Computed values

DFT-r2SCAN predicts that TiTa2W (Fm-3m, #225) has a ΔE_hull of 41 meV atom⁻¹, a cohesive energy per atom of 7.16 eV per atom, a D(EF) of 1.10 per eV per atom, a bare Sommerfeld coefficient of 10.36 mJ/(mol K²), a theoretical density of 14.41 g/cm^3 and a formation energy per atom including spin-orbit coupling of -0.017 eV per atom.
DFT-r2SCAN predicts that LaCu2Sn (P6_3/mmc, #194) has a ΔE_hull of 107 meV atom⁻¹, a cohesive energy per atom of 4.14 eV per atom, a D(EF) of 0.86 per eV per atom, a bare Sommerfeld coefficient of 8.08 mJ/(mol K²), a theoretical density of 7.67 g/cm^3 and a formation energy per atom including spin-orbit coupling of -0.395 eV per atom.
DFT-r2SCAN predicts that La3Cu4P4 (Immm, #71) has a ΔE_hull of 77 meV atom⁻¹, a cohesive energy per atom of 4.69 eV per atom, a D(EF) of 0.46 per eV per atom, a bare Sommerfeld coefficient of 11.9 mJ/(mol K²) and a theoretical density of 6.57 g/cm^3.
DFT-r2SCAN predicts that CaAgGa2 (Cmcm) has a ΔE_hull of 32 meV atom⁻¹, a cohesive energy per atom of 3.08 eV per atom, a D(EF) of 0.28 per eV per atom, a bare Sommerfeld coefficient of 2.64 mJ/(mol K²) and a theoretical density of 5.97 g/cm^3.
DFT-r2SCAN gives Zr3NbGa2C2 (P3m1, #156) a ΔE_hull of 43 meV atom⁻¹, a cohesive energy per atom of 6.32 eV per atom, a D(EF) of 0.37 per eV per atom, a bare Sommerfeld coefficient of 6.88 mJ/(mol K²) and a theoretical density of 6.75 g/cm^3.
DFT-r2SCAN gives YNi2Cu3 (P6/mmm) a ΔE_hull of 0.0 meV atom⁻¹, a cohesive energy per atom of 4.43 eV per atom, a D(EF) of 0.35 per eV per atom, a bare Sommerfeld coefficient of 5.04 mJ/(mol K²) and a theoretical density of 7.91 g/cm^3.
DFT-r2SCAN gives MgNi7 (Fm-3m) a ΔE_hull of 65 meV atom⁻¹, a cohesive energy per atom of 4.28 eV per atom, a D(EF) of 0.96 per eV per atom, a bare Sommerfeld coefficient of 18.08 mJ/(mol K²) and a theoretical density of 8.18 g/cm^3.
DFT-r2SCAN predicts that CaLaNi6Pd2B2 (P6/mmm, #191) has a ΔE_hull of 0.0 meV atom⁻¹, a cohesive energy per atom of 5.03 eV per atom, a D(EF) of 0.24 per eV per atom, a bare Sommerfeld coefficient of 6.8 mJ/(mol K²) and a theoretical density of 7.92 g/cm^3.
DFT-r2SCAN gives MgCoSi (P4/nmm, #129) a ΔE_hull of 1 meV atom⁻¹, a cohesive energy per atom of 4.02 eV per atom, a D(EF) of 0.39 per eV per atom, a bare Sommerfeld coefficient of 2.79 mJ/(mol K²) and a theoretical density of 4.26 g/cm^3.
DFT-r2SCAN predicts that Ru6GaAl5 (Immm, #71) has a ΔE_hull of 0.0 meV atom⁻¹, a cohesive energy per atom of 5.53 eV per atom, a D(EF) of 0.78 per eV per atom, a bare Sommerfeld coefficient of 22.1 mJ/(mol K²) and a theoretical density of 8.44 g/cm^3.
DFT-r2SCAN predicts that Ag4Au8Si (Pmm2, #25) has a ΔE_hull of 51 meV atom⁻¹, a cohesive energy per atom of 3.36 eV per atom, a D(EF) of 0.27 per eV per atom, a bare Sommerfeld coefficient of 8.3 mJ/(mol K²), a theoretical density of 14.27 g/cm^3 and a formation energy per atom including spin-orbit coupling of -0.012 eV per atom.
DFT-r2SCAN predicts that ThPt2Ge2 (P4/nmm, #129) has a ΔE_hull of 0.0 meV atom⁻¹, a cohesive energy per atom of 6.00 eV per atom, a D(EF) of 0.34 per eV per atom, a bare Sommerfeld coefficient of 4.05 mJ/(mol K²), a theoretical density of 13.38 g/cm^3 and a formation energy per atom including spin-orbit coupling of -0.973 eV per atom.
DFT-r2SCAN predicts that Ca4Ag2In (P6_3/mmc, #194) has a ΔE_hull of 62 meV atom⁻¹, a cohesive energy per atom of 2.67 eV per atom, a D(EF) of 0.68 per eV per atom, a bare Sommerfeld coefficient of 11.27 mJ/(mol K²) and a theoretical density of 4.10 g/cm^3.
DFT-r2SCAN gives Sr2PtAgIn4 (Amm2) a ΔE_hull of 26 meV atom⁻¹, a cohesive energy per atom of 3.32 eV per atom, a D(EF) of 0.38 per eV per atom, a bare Sommerfeld coefficient of 7.20 mJ/(mol K²), a theoretical density of 7.68 g/cm^3 and a formation energy per atom including spin-orbit coupling of -0.601 eV per atom.
DFT-r2SCAN predicts that Ge13Si18P (Pm, #6) has a ΔE_hull of 34 meV atom⁻¹, a cohesive energy per atom of 4.29 eV per atom, a D(EF) of 0.09 per eV per atom, a bare Sommerfeld coefficient of 7.0 mJ/(mol K²) and a theoretical density of 3.66 g/cm^3.